| compound | space group | case | measured | method | remark | electron effective mass [m_e] |
|---|---|---|---|---|---|---|
| hexagonal ZnS (zinc sulfide) | No. 186 | at 2.5 gigapascals | ZnS (phase not stated) at ambient pressure: electron mass = 0.28 m_e (300 K) | GGA-PBEsol | - | 0.17 |
| rhombohedral Mg3CrTa3N8 (magnesium chromium tantalum nitride) | No. 166 | - | - | r²SCAN | - | 0.52 |
| monoclinic Ca(BF4)2 | No. 12 | - | - | r²SCAN | - | 0.78 |
| triclinic C6H5BrN2 | No. 2 | at 1 gigapascals | - | DFT-LDA | doubtful | 5.33 |